Calculated properties

HSE06 predicts that melt-quenched amorphous Si₀.₇₉Al₀.₂₁O₁.₉ (remark: a learned potential made the glass) has a theoretical gap with tail states of 5.995 eV.

HSE06 predicts that glassy SiTaYO$_x$ (Si:Ta:Y = 83:9:8) (remark: a learned potential made the glass) has a theoretical gap with tail states of 5.539 eV.

r²SCAN gives melt-quenched amorphous Si₀.₅₇Y₀.₄₃O₁.₇₈₅ (remark: a learned potential made the glass) a theoretical gap with tail states of 4.679 eV.

HSE06 predicts that amorphous Si49La46Y5 oxynitride with 27% N (remark: a learned potential made the glass) has a theoretical gap with tail states of 4.281 eV.

HSE06 predicts that amorphous Al62Mg17La15Si6 oxide (remark: a learned potential made the glass) has a theoretical gap with tail states of 5.179 eV.

HSE06 gives melt-quenched amorphous silicon yttrium lanthanum oxynitride (Y/(Si+Y+La) = 0.25, La/(Si+Y+La) = 0.1, N/(N+O) = 0.36) (remark: a learned potential made the glass) a theoretical gap with tail states of 4.541 eV.